{"compound": "SrCaCuGe2Si", "space_group": "Fmmm", "method": "DFT (r2SCAN)", "electrons per atom (filled shells, Cu 3d)": 9.8, "band centre from the Fermi level (filled shells, Cu 3d) [eV]": -3.39, "electrons per atom (filled shells, Ge 4s)": 1.5, "band centre from the Fermi level (filled shells, Ge 4s) [eV]": -8.96, "electrons per atom (filled shells, Ge 4p)": 3.5, "band centre from the Fermi level (filled shells, Ge 4p) [eV]": -2.89}
{"compound": "BaSc2Sn2O", "space_group": "P4/mmm", "method": "DFT (r2SCAN)", "electrons per atom (filled shells, Ba 5p)": 6.0, "band centre from the Fermi level (filled shells, Ba 5p) [eV]": -13.20, "electrons per atom (filled shells, Sc 3d)": 1.6, "band centre from the Fermi level (filled shells, Sc 3d) [eV]": -2.10, "electrons per atom (filled shells, Sn 5s)": 1.5, "band centre from the Fermi level (filled shells, Sn 5s) [eV]": -7.12}
{"compound": "MnPtGa", "space_group": "P-6m2, hexagonal", "method": "DFT (r2SCAN)", "electrons per atom (filled shells, Ga 4p)": 2.5, "band centre from the Fermi level (filled shells, Ga 4p) [eV]": -4.05}
{"compound": "ZrTe4Cl6", "space_group": "P-1, triclinic", "method": "r²SCAN+rVV10", "electrons per atom (filled shells, Zr 4d)": 2.4, "electrons per atom (filled shells, Te 5s)": 1.9, "band centre from the valence band top (filled shells, Te 5s) [eV]": -10.56, "electrons per atom (filled shells, Te 5p)": 3.7, "band centre from the valence band top (filled shells, Te 5p) [eV]": -2.33, "electrons per atom (filled shells, Cl 3p)": 5.5}
{"compound": "C6H18N16O6", "space_group": "P-1, triclinic", "method": "r²SCAN+rVV10", "electrons per atom (filled shells, C 2p)": 2.0, "band centre from the valence band top (filled shells, C 2p) [eV]": -5.61, "electrons per atom (filled shells, H 1s)": 0.5, "band centre from the valence band top (filled shells, H 1s) [eV]": -7.29, "electrons per atom (filled shells, O 2p)": 4.6, "band centre from the valence band top (filled shells, O 2p) [eV]": -3.64}
{"compound": "CuCo2F9", "space_group": "C2, monoclinic", "method": "r²SCAN+U", "electrons per atom (filled shells, Cu 3d)": 8.6, "band centre from the valence band top (filled shells, Cu 3d) [eV]": -4.81, "electrons per atom (filled shells, Co 3d)": 6.6, "band centre from the valence band top (filled shells, Co 3d) [eV]": -4.34, "electrons per atom (filled shells, F 2p)": 5.7, "band centre from the valence band top (filled shells, F 2p) [eV]": -2.11}
{"compound": "AgAlSiO4", "space_group": "R3c, rhombohedral", "method": "DFT (r2SCAN)", "electrons per atom (filled shells, Ag 4d)": 9.9, "band centre from the valence band top (filled shells, Ag 4d) [eV]": -1.27, "electrons per atom (filled shells, Al 3p)": 0.7, "band centre from the valence band top (filled shells, Al 3p) [eV]": -4.25, "electrons per atom (filled shells, Si 3p)": 0.9, "band centre from the valence band top (filled shells, Si 3p) [eV]": -4.79}
{"compound": "Na2HPO4·H2O", "space_group": "P-1, triclinic", "method": "DFT (r2SCAN)", "electrons per atom (filled shells, H 1s)": 0.4, "band centre from the valence band top (filled shells, H 1s) [eV]": -6.68, "electrons per atom (filled shells, P 3p)": 1.1, "band centre from the valence band top (filled shells, P 3p) [eV]": -4.53, "electrons per atom (filled shells, O 2p)": 5.1, "band centre from the valence band top (filled shells, O 2p) [eV]": -2.51}
{"compound": "La2PdPt3Zn4", "space_group": "P-4m2, tetragonal", "method": "DFT (r2SCAN)", "electrons per atom (filled shells, Pt 5d)": 9.2, "band centre from the Fermi level (filled shells, Pt 5d) [eV]": -3.37, "electrons per atom (filled shells, Zn 3d)": 10, "band centre from the Fermi level (filled shells, Zn 3d) [eV]": -7.39}
{"compound": "Tm2RuB6", "space_group": "Pbam, orthorhombic", "method": "DFT (r2SCAN)", "electrons per atom (filled shells, Tm 5d)": 2.0, "band centre from the Fermi level (filled shells, Tm 5d) [eV]": -4.32, "electrons per atom (filled shells, Ru 4d)": 7.0, "band centre from the Fermi level (filled shells, Ru 4d) [eV]": -3.53, "electrons per atom (filled shells, B 2p)": 2.5, "band centre from the Fermi level (filled shells, B 2p) [eV]": -4.58}
{"compound": "HgInIBr4", "space_group": "C2/m", "method": "r²SCAN+rVV10", "electrons per atom (filled shells, Hg 5d)": 10, "band centre from the valence band top (filled shells, Hg 5d) [eV]": -5.87, "electrons per atom (filled shells, In 5s)": 0.9, "band centre from the valence band top (filled shells, In 5s) [eV]": -6.02, "electrons per atom (filled shells, In 5p)": 1.4, "electrons per atom (filled shells, I 5p)": 5.3}
{"compound": "Ca2Ti6O11N2", "space_group": "Cm, monoclinic", "method": "DFT (r2SCAN)", "electrons per atom (filled shells, Ti 3d)": 2.0, "band centre from the valence band top (filled shells, Ti 3d) [eV]": -3.26, "electrons per atom (filled shells, O 2p)": 5.0, "band centre from the valence band top (filled shells, O 2p) [eV]": -2.91, "electrons per atom (filled shells, N 2p)": 4.1, "band centre from the valence band top (filled shells, N 2p) [eV]": -1.41}